r2SCAN+rVV10 predicts that Au2GeSe2S (No. 36) has a unit-cell volume (24 atoms) of 565.0 Å³ and a volume per atom of 23.54 Å³.
DFT (PBEsol) predicts that Ag3TlZrS4 (No. 215) has a unit cell volume of 233.9 Å³, a number of atoms in the cell of 9 and a volume per atom of 25.99 Å³.
HSE06 hybrid DFT predicts that ZrRhCoAl (F-43m) (remark: not the ground state) has a unit cell volume of 241.2 Å³, a number of formula units Z of 4 and a volume per atom of 15.07 Å³.
DFT (PBEsol) predicts that praseodymium (No. 225) has a volume of the conventional unit cell of 90.75 Å³ and a number of atoms in the cell of 4.
DFT (PBEsol) gives CrB-type vanadium monoboride (No. 63) a unit cell volume of 71.33 Å³ and a number of atoms in the cell of 8.
r2SCAN meta-GGA predicts that MgZrS2 (No. 194) has a cell volume of 140.5 Å³ and a number of atoms in the cell of 8.
HSE06 hybrid DFT gives Rh4Cu2In2BC (No. 139) a unit cell volume of 266.5 Å³ and a number of atoms in the cell of 20.
rev-vdW-DF2 predicts that MgSn2I6 (No. 12) has a unit cell volume (18 atoms) of 701.7 Å³.
DFT (PBE) gives YPdTl (No. 189) a unit cell volume of 203.8 Å³, a number of atoms in the cell of 9 and a volume per atom of 22.65 Å³.
r2SCAN+rVV10 predicts that TlLuO2 (No. 166) has a volume of the unit cell (hexagonal axes, 12 atoms) of 190.4 Å³.
r2SCAN meta-GGA gives Ba2NiPdN (No. 123) a conventional cell volume of 114.9 Å³ and a number of formula units Z of 1.
r2SCAN+rVV10 predicts that ErMoO4Cl (No. 12) has a volume of the conventional unit cell of 464.5 Å³ and a number of atoms in the cell of 28.
DFT (PBEsol) predicts that Al5N2PAs2 (No. 44) has a unit cell volume of 325.5 Å³, a number of atoms in the cell of 20 and a volume per atom of 16.27 Å³.
r2SCAN+D3(BJ) gives C18H10F2N2O4 (P21/c) a unit cell volume (72 atoms) of 690.4 Å³ and a volume per atom of 9.588 Å³.
r2SCAN+D3(BJ) predicts that PtPdSe4 (No. 2) has a unit cell volume of 121.2 Å³, a number of atoms in the cell of 6 and a volume per atom of 20.20 Å³.
AM05 predicts that ZrTa3 (No. 225) has a cell volume of 296.9 Å³ and a number of atoms in the cell of 16.
r2SCAN meta-GGA predicts that KAsH2 (No. 5) has a unit cell volume of 169.8 Å³ and a number of atoms in the cell of 8.
r2SCANh gives neodymium(III) telluride (No. 62) a volume of the conventional unit cell of 659.8 Å³ and a number of atoms in the cell of 20.
PET-OMAD-S (machine-learned potential) gives In2Al4P3Sb3 (No. 156) a conventional cell volume of 313.5 Å³, a number of formula units Z of 1 and a volume per atom of 26.12 Å³.
r2SCAN meta-GGA gives Ga5Sb3Te3 (No. 25) a unit-cell volume (11 atoms) of 336.3 Å³.
r2SCAN+rVV10 predicts that CsNbTe3 (No. 20) has a unit cell volume (20 atoms) of 709.2 Å³.
r2SCAN+U gives TiVO4 (I41md) a volume of the unit cell of 243.1 Å³, a number of formula units Z of 4 and a volume per atom of 10.13 Å³.
rVV10 gives C2BrNO (No. 2) a unit cell volume of 184.0 Å³ and a number of atoms in the cell of 10.
r2SCAN+U+rVV10 gives WBrCl2 (No. 12) a unit cell volume of 411.4 Å³ and a number of atoms in the cell of 16.